Simulation summary

Compound  Space group  System  Theory  Result
Ag3Ir  P-6m2  -  DFT-PBEsol  ρλ figure of merit for basal-plane transport 6.988 10⁻¹⁶ Ω m²; product of resistivity and electron mean free path along the c direction 14.89 10⁻¹⁶ Ω m²
L10 PtZn  -  -  DFT-r2SCAN  ρλ figure of merit for basal-plane transport 13.03 10⁻¹⁶ Ω m²; product of resistivity and electron mean free path along the c direction 8.063 10⁻¹⁶ Ω m²
TiNi  P4/nmm  -  DFT-PBEsol  ρλ figure of merit for basal-plane transport 7.894 10⁻¹⁶ Ω m²; product of resistivity and electron mean free path along the c direction 13.77 10⁻¹⁶ Ω m²
HfRh3  Pm-3m  -1.2% biaxial strain in the (001) plane  DFT-r2SCAN  ρλ figure of merit for basal-plane transport 7.218 10⁻¹⁶ Ω m²; product of resistivity and electron mean free path along the c direction 7.606 10⁻¹⁶ Ω m²; E_strain 4.982 meV/atom; mean in-plane stress σ∥ (positive = tensile) -4.552 GPa
NiAs-type SnCu  -  -  DFT-PBEsol  ρλ figure of merit for basal-plane transport 8.509 10⁻¹⁶ Ω m²; product of resistivity and electron mean free path along the c direction 10.03 10⁻¹⁶ Ω m²
B1 NbC  -  uniaxially strained by -0.75% along [001]  DFT (LDA)  ρλ figure of merit for basal-plane transport 7.039 10⁻¹⁶ Ω m²; product of resistivity and electron mean free path along the c direction 6.910 10⁻¹⁶ Ω m²; E_strain 1.417 meV/atom; uniaxial stress (+ tensile, − compressive) -5.497 GPa
B2 AuZn  -  uniaxially strained by +0.5% along [111]  DFT-PBEsol  ρλ figure of merit for basal-plane transport 8.156 10⁻¹⁶ Ω m²; product of resistivity and electron mean free path along the c direction 8.025 10⁻¹⁶ Ω m²; E_strain 0.211 meV/atom; uniaxial stress (+ tensile, − compressive) 0.845 GPa
Ti  P6/mmm  -  DFT-r2SCAN  ρλ figure of merit for basal-plane transport 18.48 10⁻¹⁶ Ω m²; product of resistivity and electron mean free path along the c direction 20.86 10⁻¹⁶ Ω m²
C2 Ge1 W1  P3m1  -  DFT-r2SCAN  ρλ figure of merit for basal-plane transport 18.06 10⁻¹⁶ Ω m²; product of resistivity and electron mean free path along the c direction 21.87 10⁻¹⁶ Ω m²
rocksalt ScS  Fm-3m  under uniaxial strain of +2.4% in the [001] direction, other dimensions fixed  DFT-PBEsol  ρλ figure of merit for basal-plane transport 8.394 10⁻¹⁶ Ω m²; product of resistivity and electron mean free path along the c direction 8.831 10⁻¹⁶ Ω m²; E_strain 7.243 meV/atom; uniaxial stress (+ tensile, − compressive) 5.470 GPa
Ge1 Ti1  P-3m1  -  DFT-PBEsol  ρλ figure of merit for basal-plane transport 6.519 10⁻¹⁶ Ω m²; product of resistivity and electron mean free path along the c direction 12.14 10⁻¹⁶ Ω m²
bcc Li  -  -0.75% (111) biaxial strain  DFT-PBEsol  ρλ figure of merit for basal-plane transport 9.333 10⁻¹⁶ Ω m²; product of resistivity and electron mean free path along the c direction 9.392 10⁻¹⁶ Ω m²; E_strain 0.168 meV/atom; mean in-plane stress σ∥ (positive = tensile) -0.213 GPa
Ag  -  +1.5% (001) biaxial strain  DFT (LDA)  ρλ figure of merit for basal-plane transport 8.226 10⁻¹⁶ Ω m²; product of resistivity and electron mean free path along the c direction 8.304 10⁻¹⁶ Ω m²; E_strain 1.492 meV/atom; mean in-plane stress σ∥ (positive = tensile) 1.177 GPa
Al2 Mo1 Ti1  I4/mmm  -  DFT-r2SCAN  ρλ figure of merit for basal-plane transport 12.92 10⁻¹⁶ Ω m²; product of resistivity and electron mean free path along the c direction 8.367 10⁻¹⁶ Ω m²
MoTiC2  P-3m1  -  DFT-PBEsol  ρλ figure of merit for basal-plane transport 10.69 10⁻¹⁶ Ω m²; product of resistivity and electron mean free path along the c direction 13.20 10⁻¹⁶ Ω m²
Ag1 Li1  I41/amd  -  DFT-PBEsol  ρλ figure of merit for basal-plane transport 11.99 10⁻¹⁶ Ω m²; product of resistivity and electron mean free path along the c direction 8.253 10⁻¹⁶ Ω m²
Al2 Ir1  P4/mmm  -  DFT-PBEsol  ρλ figure of merit for basal-plane transport 10.29 10⁻¹⁶ Ω m²; product of resistivity and electron mean free path along the c direction 15.87 10⁻¹⁶ Ω m²
Rh1 Ru1  R-3m  -  DFT-PBEsol  ρλ figure of merit for basal-plane transport 3.782 10⁻¹⁶ Ω m²; product of resistivity and electron mean free path along the c direction 4.776 10⁻¹⁶ Ω m²
Si1 Ta1 W1  P3m1  lattice fixed to that of TaNbSi  DFT-r2SCAN  ρλ figure of merit for basal-plane transport 10.84 10⁻¹⁶ Ω m²; product of resistivity and electron mean free path along the c direction 10.55 10⁻¹⁶ Ω m²
Ag1 Ga1 Ru1 Ti1  I-4m2  -  DFT-r2SCAN  ρλ figure of merit for basal-plane transport 9.491 10⁻¹⁶ Ω m²; product of resistivity and electron mean free path along the c direction 16.52 10⁻¹⁶ Ω m²
Ta  Im-3m  +1% biaxial strain in the (001) plane, other dimensions held  DFT-PBEsol  ρλ figure of merit for basal-plane transport 4.256 10⁻¹⁶ Ω m²; product of resistivity and electron mean free path along the c direction 4.162 10⁻¹⁶ Ω m²; E_strain 5.142 meV/atom; mean in-plane stress σ∥ (positive = tensile) 4.330 GPa
D022 TiAl3  I4/mmm  -  DFT-r2SCAN  ρλ figure of merit for basal-plane transport 13.98 10⁻¹⁶ Ω m²; product of resistivity and electron mean free path along the c direction 14.99 10⁻¹⁶ Ω m²
In1 Na1  Fd-3m  +1.2% (001) biaxial strain  DFT-PBEsol  ρλ figure of merit for basal-plane transport 28.55 10⁻¹⁶ Ω m²; product of resistivity and electron mean free path along the c direction 31.26 10⁻¹⁶ Ω m²; E_strain 0.538 meV/atom; mean in-plane stress σ∥ (positive = tensile) 0.287 GPa
C2 Hf1 N1 Ti2  P-3m1  -  DFT-PBEsol  ρλ figure of merit for basal-plane transport 12.10 10⁻¹⁶ Ω m²; product of resistivity and electron mean free path along the c direction 14.82 10⁻¹⁶ Ω m²; Poisson's ratio (Hill) 0.201; longitudinal acoustic velocity (polycrystalline average) 8.044 km s⁻¹; transverse elastic wave velocity in the polycrystal 4.923 km s⁻¹; θD from elastic constants 739.5 K